formula & space group & case & theory & remark & result & experiment \\
\hline
MnTcCl$_6$ & C2, monoclinic & - & r²SCAN+U+rVV10 & - & E$_{hull}$ 0.0 meV/atom; volumetric mass density 3.15 g/cc & - \\
Mn$_2$Co$_3$IrSi$_2$ & Pn$\bar{3}$m, cubic & - & DFT-r2SCAN & - & V/N 12 A^3/atom & - \\
AgAlCl$_4$ & I$\bar{4}$, tetragonal & - & DFT-HSE06 & - & calculated band gap 5.2 eV & - \\
CaAg$_{16}$Cd$_7$Si$_8$S$_{32}$(110) surface & Cm, monoclinic & - & DFT-r2SCAN & - & E$_{surf}$ 0.3 J m-2 & - \\
CuBiTe$_3$ & Cmc2$_1$, orthorhombic & - & DFT-PBEsol & - & V/N 31 A^3/atom & - \\
InCdTiCl$_6$(11$\bar{2}$0) surface & P312, trigonal & t$_{film}$ = 6.6 Å & DFT-PBEsol & - & largest local magnetic moment (spin contribution) 0.747 Bohr magnetons & - \\
CuV2O6 & P-1 & neutral Cu vacancy, Cu-rich & DFT-r2SCAN & - & formation energy without structural relaxation 5.47 eV; net moment change -3 Bohr magnetons & - \\
Cu3Au-type TiPt$_3$ & - & pressurized to 4 GPa & DFT-r2SCAN & - & min. optical phonon freq. at Γ (imag. as negative) 105.3 cm⁻¹ & - \\
Mn$_3$As$_2$ & Cmc2$_1$, orthorhombic & - & DFT-r2SCAN & - & bulk modulus B 60 GPa & - \\
YSc$_3$Zr$_2$N$_6$ & C2/m, monoclinic & - & DFT-r2SCAN & - & shear modulus G 163 GPa; Young modulus 392 GPa; lateral contraction ratio ν 0.20; volumetric mass density 5.61 g/cc; bulk modulus (K) 218 GPa; A^U 0.00 & - \\
Ba3InAlGe2 & Imm2 & - & DFT-r2SCAN & - & Drude plasma frequency 2.06 eV; RMS Fermi velocity 3.66 ×10⁵ m/s; ρ$_0$ × λ 45.3 ×10⁻¹⁶ Ω m²; lowest Drude plasma frequency 0.63 eV; maximum Drude plasma frequency 2.86 eV; ρ × λ (best axis) 24.2 ×10⁻¹⁶ Ω m² & - \\
Sr$_4$SnSe$_5$ & R$\bar{3}$m, rhombohedral & - & PBEsol0 & - & min. optical phonon freq. at Γ (imag. as negative) 33.58 cm⁻¹ & - \\
LaAgZnGa$_2$ & I$\bar{4}$m2, tetragonal & - & DFT-HSE06 & - & V/N 21 A^3/atom & - \\
NiRuSb$_4$ & P2/m, monoclinic & - & DFT-r2SCAN & - & Ru NQCC (absolute value) 126 MHz; Ru NQR frequency ν$_{NQR}$ (highest line) 35.6 MHz & - \\
Ti$_2$SiN & P6$_3$/mmc, hexagonal & - & DFT-r2SCAN & - & ρ$_{ph}$(300 K) along the best-conducting direction (r2SCAN, SOC-corrected where applicable) 9.62 μΩ·cm & - \\
Rb$_2$CaH$_4$ & I4/mmm, tetragonal & electrons & HSE06 + spin-orbit coupling & - & thermopower S with 1e+18 carriers/cm³ at 300 K -605 μV K⁻¹; thermopower S with 1e+19 carriers/cm³ at 300 K -407 μV K⁻¹; thermopower S with 1e+20 carriers/cm³ at 300 K -209 μV K⁻¹; thermopower S with 1e+21 carriers/cm³ at 300 K -44 μV K⁻¹ & - \\
BaPdS$_2$ & Cmcm, orthorhombic & - & DFT-HSE06 & - & calculated minimum direct energy gap 1.19 eV & - \\
Mn$_2$TiO$_6$ & C2/m, monoclinic & - & HSE06, on the structure from r²SCAN+U & - & high-frequency dielectric constant 6.74 & - \\
BaSi$_2$P$_2$ & P4$_2$mc, tetragonal & holes & r²SCAN + spin-orbit coupling & The undoped crystal's own electrons and holes change the coefficient by 10 μV/K or more up to 10¹⁸ per cm³ at 900 K, and the second set's often at heavier doping and lower temperature too. Those values hang on the gap, and on giving electrons and holes the same relaxation time. r2SCAN usually makes a gap too narrow. HSE06 gives these bands a gap of 1.33 eV & thermopower S with 1e+18 carriers/cm³ at 300 K 350 μV K⁻¹; thermopower S with 1e+19 carriers/cm³ at 300 K 166 μV K⁻¹; thermopower S with 1e+20 carriers/cm³ at 300 K 50 μV K⁻¹ & - \\
InO2H & Pnnm & - & DFT-r2SCAN & - & E$_{hull}$ 17 meV/atom; cohesive energy 4.16 eV per atom; volumetric mass density 6.27 g/cc & InO2H (Pmn21): density = 6.25 g/cm³ (X-ray density) \\
SrYPt$_2$ & Pmn2$_1$, orthorhombic & - & DFT-r2SCAN & - & ρλ product along the least favorable axis 29.4 ×10⁻¹⁶ Ω m² & - \\
CaMnP2O7 & P-1, no. 2 & temperature: 300 K & r²SCAN+U & - & intragranular κ$_{lat}$ along the a axis (grain size 100 nm) 1.7 W/mK; κ$_L$ along b in a single 100 nm grain 2.2 W/mK; κ$_L$ along c in a single 100 nm grain 2.0 W/mK & - \\
PbCd$_2$Se$_3$ & C2/c, monoclinic & - & DFT-r2SCAN & - & unit-cell parameter a 7.150 angstrom; unit-cell edge length b 12.47 angstrom; cell parameter along the c axis 7.127 angstrom & - \\
largely disordered Pb on a-HfO$_2$, interfacial oxygen 2 nm⁻² & - & - & r²SCAN with HSE06 band edges & a learned potential made the glass; doubtful & p-type Schottky barrier 3.401 eV & - \\